DFT (r2SCAN) run on orthorhombic Sn3Mg5Sr [No. 63] finished: interband ε2 (0.5 eV) = 1.1, interband ε2 (0.75 eV) = 1.7, interband ε2 (1 eV) = 6.2, interband ε2 (1.25 eV) = 11, interband ε2 (1.5 eV) = 19, interband ε2 (2 eV) = 33
DFT (r2SCAN) run on monoclinic In2Zn4Zr3 [No. 12] finished: interband ε2 (0.5 eV) = 23, interband ε2 (0.75 eV) = 23, interband ε2 (1 eV) = 24, interband ε2 (1.25 eV) = 24, interband ε2 (1.5 eV) = 23, interband ε2 (2 eV) = 18